Calculated properties

YGeF7 (P21), conduction-band electrons; HSE06 + spin-orbit coupling; Seebeck coefficient (1e+18 cm⁻³ doping, 300 K): -457 uV/K; Seebeck coefficient (1e+19 cm⁻³ doping, 300 K): -263 uV/K; Seebeck coefficient (1e+20 cm⁻³ doping, 300 K): -99 uV/K; Seebeck coefficient (1e+21 cm⁻³ doping, 300 K): -21 uV/K
K2SiP2 (Ibam), mobile holes (h⁺); r2SCAN + spin-orbit coupling; Seebeck coefficient (1e+18 cm⁻³ doping, 300 K): 573 uV/K; Seebeck coefficient (1e+19 cm⁻³ doping, 300 K): 376 uV/K; Seebeck coefficient (1e+20 cm⁻³ doping, 300 K): 194 uV/K; Seebeck coefficient (1e+21 cm⁻³ doping, 300 K): 62 uV/K
Ba2CdB6O12 (R-3), conduction-band electrons; HSE06 + spin-orbit coupling; Seebeck coefficient (1e+18 cm⁻³ doping, 300 K): -417 uV/K; Seebeck coefficient (1e+19 cm⁻³ doping, 300 K): -225 uV/K; Seebeck coefficient (1e+20 cm⁻³ doping, 300 K): -75 uV/K
Ba3SrSn2 (Ibam), holes; HSE06 + spin-orbit coupling; Seebeck coefficient (1e+18 cm⁻³ doping, 300 K): 337 uV/K; Seebeck coefficient (1e+19 cm⁻³ doping, 300 K): 164 uV/K; Seebeck coefficient (1e+20 cm⁻³ doping, 300 K): 73 uV/K; Seebeck coefficient (1e+21 cm⁻³ doping, 300 K): 26 uV/K
Zn3Al2Se6 (R3), holes; HSE06 + spin-orbit coupling; Seebeck coefficient (1e+18 cm⁻³ doping, 300 K): 544 uV/K; Seebeck coefficient (1e+19 cm⁻³ doping, 300 K): 348 uV/K; Seebeck coefficient (1e+20 cm⁻³ doping, 300 K): 166 uV/K; Seebeck coefficient (1e+21 cm⁻³ doping, 300 K): 52 uV/K
LiScO2 (I41/amd), holes; r2SCAN + spin-orbit coupling; Seebeck coefficient (1e+18 cm⁻³ doping, 300 K): 728 uV/K; Seebeck coefficient (1e+19 cm⁻³ doping, 300 K): 530 uV/K; Seebeck coefficient (1e+20 cm⁻³ doping, 300 K): 334 uV/K; Seebeck coefficient (1e+21 cm⁻³ doping, 300 K): 158 uV/K
SrCuInS3 (P21/m), mobile holes (h⁺); HSE06 + spin-orbit coupling; Seebeck coefficient (1e+18 cm⁻³ doping, 300 K): 640 uV/K; Seebeck coefficient (1e+19 cm⁻³ doping, 300 K): 442 uV/K; Seebeck coefficient (1e+20 cm⁻³ doping, 300 K): 242 uV/K; Seebeck coefficient (1e+21 cm⁻³ doping, 300 K): 33 uV/K
Cu2AlBSe4 (I-4), mobile holes (h⁺); HSE06 + spin-orbit coupling; Seebeck coefficient (1e+18 cm⁻³ doping, 300 K): 471 uV/K; Seebeck coefficient (1e+19 cm⁻³ doping, 300 K): 282 uV/K; Seebeck coefficient (1e+20 cm⁻³ doping, 300 K): 140 uV/K; Seebeck coefficient (1e+21 cm⁻³ doping, 300 K): 63 uV/K
ordered ZnSnSb0.5P1.5 (C2), mobile holes (h⁺); HSE06 + spin-orbit coupling; Seebeck coefficient (1e+18 cm⁻³ doping, 300 K): 366 uV/K; Seebeck coefficient (1e+19 cm⁻³ doping, 300 K): 191 uV/K; Seebeck coefficient (1e+20 cm⁻³ doping, 300 K): 92 uV/K; Seebeck coefficient (1e+21 cm⁻³ doping, 300 K): 38 uV/K
AgAlSnTe4 (I-4), mobile holes (h⁺); HSE06 + spin-orbit coupling; Seebeck coefficient (1e+18 cm⁻³ doping, 300 K): 332 uV/K; Seebeck coefficient (1e+19 cm⁻³ doping, 300 K): 162 uV/K; Seebeck coefficient (1e+20 cm⁻³ doping, 300 K): 83 uV/K; Seebeck coefficient (1e+21 cm⁻³ doping, 300 K): 46 uV/K
Mg2TeO5 (C2/c), electrons; r2SCAN + spin-orbit coupling; Seebeck coefficient (1e+18 cm⁻³ doping, 300 K): -395 uV/K; Seebeck coefficient (1e+19 cm⁻³ doping, 300 K): -205 uV/K; Seebeck coefficient (1e+20 cm⁻³ doping, 300 K): -65 uV/K
CuBe2GaSe4 (I-42m), conduction-band electrons; HSE06 + spin-orbit coupling; Seebeck coefficient (1e+18 cm⁻³ doping, 300 K): -423 uV/K; Seebeck coefficient (1e+19 cm⁻³ doping, 300 K): -239 uV/K; Seebeck coefficient (1e+20 cm⁻³ doping, 300 K): -112 uV/K; Seebeck coefficient (1e+21 cm⁻³ doping, 300 K): -47 uV/K
Cs2Li14Pb3O14 (Immm), electrons; r2SCAN + spin-orbit coupling; Seebeck coefficient (1e+18 cm⁻³ doping, 300 K): -429 uV/K; Seebeck coefficient (1e+19 cm⁻³ doping, 300 K): -237 uV/K; Seebeck coefficient (1e+20 cm⁻³ doping, 300 K): -84 uV/K; Seebeck coefficient (1e+21 cm⁻³ doping, 300 K): -22 uV/K
Li4Ba3Sn8 (C2/m), holes; HSE06 + spin-orbit coupling; Seebeck coefficient (1e+18 cm⁻³ doping, 300 K): -40 uV/K; Seebeck coefficient (1e+19 cm⁻³ doping, 300 K): -40 uV/K; Seebeck coefficient (1e+20 cm⁻³ doping, 300 K): -38 uV/K; Seebeck coefficient (1e+21 cm⁻³ doping, 300 K): 31 uV/K
Li2MgBr4 (Cmmm), conduction-band electrons; r2SCAN + spin-orbit coupling; Seebeck coefficient (1e+18 cm⁻³ doping, 300 K): -352 uV/K; Seebeck coefficient (1e+19 cm⁻³ doping, 300 K): -167 uV/K; Seebeck coefficient (1e+20 cm⁻³ doping, 300 K): -47 uV/K
olivine-type Ca2GeS4, mobile holes (h⁺); r2SCAN + spin-orbit coupling; Seebeck coefficient (1e+18 cm⁻³ doping, 300 K): 669 uV/K; Seebeck coefficient (1e+19 cm⁻³ doping, 300 K): 471 uV/K; Seebeck coefficient (1e+20 cm⁻³ doping, 300 K): 275 uV/K; Seebeck coefficient (1e+21 cm⁻³ doping, 300 K): 89 uV/K